According to learned potential, on a structure that it relaxed and DFT didn't, a (10-12)-oriented AsLaPd surface [P63/mmc] has a C adsorption energy from a machine-learned potential (structure relaxed with the same potential) of 3.31 eV, a CH3 adsorption energy from relaxation with a machine-learned potential of 0.21 eV and an adsorption energy difference E_ads(C) − E_ads(CH3) from MLIP relaxations of 3.11 eV.
At the r²SCAN+U+rVV10 level, cubic perovskite thallium manganese chloride [Pm-3m] shows a total magnetic moment per atom of 0.00 μB/atom.
According to DFT-r2SCAN, MgP4Rh6 [P-6m2] (wavelength: 633, thickness: 10) has a fraction of incident solar radiation absorbed by a flat surface of 49 %, a T_vis (10 nm film) of 26 % and a width of the energy window where the principal components of Re ε differ in sign of 0.00 eV.
At the DFT-r2SCAN level, the (11-2) surface of lithium platinate (Li2PtO3) [C2/m] (remark: may be polar) shows a surface energy per unit area of 1.61 J m-2.